formula & symmetry & method & distance to the next conduction band [eV] \\
\hline
TbErO2(O2) & Cm & r²SCAN & 1.10 \\